Simulation summary

Compound & Symmetry & System & measured & Theory & Remark & Electron effective mass [m_e] \\
\hline
LaScInN3 & I4mm, no. 107 & - & - & DFT (PBEsol) & doubtful: the gap is so narrow that the bands may be inverted & 0.18 \\
ordered NaBr0.25Cl0.75 & Pm-3m, no. 221 & - & - & DFT (PBE) & - & 0.37 \\
ordered Ga0.5Al0.5P & R3m, no. 160 & using the GaAlAs2 cell parameters & - & DFT (r2SCAN) & - & 0.13 \\
rock salt strontium oxide & Fm-3m, no. 225 & +2.25% (001) biaxial strain, out-of-plane dimension fixed & unstrained SrO (Fm-3m): electron mass = 0.77 m_e (polaron, Hall mobility) & GLLB-SC & - & 0.59 \\
SnI2 & P-3m1 & - & - & DFT (r2SCAN) & - & 0.37 \\
Ga2YN3 & I-4m2, no. 119 & - & - & DFT-LDA & - & 0.20 \\
CaGeN2 & P212121, no. 19 & - & - & DFT (r2SCAN) & - & 0.35 \\
Sb4S3Te2Se & Pm & - & - & r²SCAN+D3(BJ) & - & 0.27 \\
β-cristobalite-type GeO2 & I-42d & - & - & GLLB-SC & - & 0.55 \\
zinc blende cadmium telluride & F-43m, no. 216 & biaxially strained by +1% in the (001) plane & unstrained CdTe (F-43m): electron mass = 0.1 m_e (298 K) & DFT (PBE) & - & 0.05 \\
Cd2ZnF6 & Immm, no. 71 & P = 6 GPa & - & GLLB-SC & - & 0.46 \\
smithsonite (zinc carbonate) & R-3c, no. 167 & - & - & DFT (r2SCAN) & - & 0.70 \\
Rb3Au3Sb2 & R-3m, no. 166 & -1.5% strain applied along the [0001] axis & - & PBEsol+D3(BJ) & - & 0.15 \\
ZrWO5 & Pm, no. 6 & biaxially strained by +2% in the (001) plane & - & DFT (PBEsol) & doubtful & 0.67 \\
PbLa2Se4 & I-42d, no. 122 & - & - & r²SCAN+rVV10 & - & 0.51 \\
rock-salt MgS & Fm-3m & +1% biaxial strain in the (001) plane & - & MS2 & - & 0.36 \\
BiCl3 & Immm & - & - & r²SCAN+D4 & - & 0.24 \\
rock salt calcium selenide & - & biaxially strained by -3% in the (001) plane & - & DFT (PBE) & doubtful & 0.36 \\
griceite (lithium fluoride) & - & - & - & DFT (r2SCAN) & - & 0.88 \\
zinc-blende GaAs & F-43m & - & electron mass = 0.067 m_e (zinc blende, 0 K) & DFT (PBEsol) & - & 0.02 \\
3C-silicon carbide & F-43m, no. 216 & -0.8% strain applied along the [110] axis & unstrained SiC (3C, F-43m): electron mass = 0.32 m_e (conductivity) & PBE+D3(BJ) & - & 0.29 \\
ordered Mg0.5Zn0.5Se & P3m1, no. 156 & -1.5% (0001) biaxial strain, out-of-plane dimension fixed & - & revTPSS & - & 0.15 \\
Mg2Ga3AlN4 & P3m1, no. 156 & - & - & DFT (r2SCAN) & - & 0.48 \\
magnesium germanium nitride & Pmc21, no. 26 & - & - & DFT (r2SCAN) & - & 0.24 \\
HfPtSi & F-43m, no. 216 & - & - & DFT (PBE) & - & 1.07 \\
orthorhombic gallium(III) selenide & Imm2, no. 44 & - & - & DFT (r2SCAN) & - & 0.19 \\
In2Al8P5Sb5 & Cm, no. 8 & uniaxial [010] strain of +4.5%, laterally clamped & - & mBJ & - & 0.25 \\
w-boron nitride & P63mc, no. 186 & - & - & GLLB-SC & - & 0.43 \\
B1 magnesium oxide & - & - & - & WC & - & 0.34 \\
GaAlO3 & R3m, no. 160 & biaxially strained by -0.5% in the (0001) plane & - & PBE+D3(BJ) & - & 0.31 \\
Tl2YSbS4 & P2/m, no. 10 & - & - & DFT (PBE) & - & 0.26 \\
rhombohedral copper scandium oxide & - & - & - & DFT-LDA & - & 0.62 \\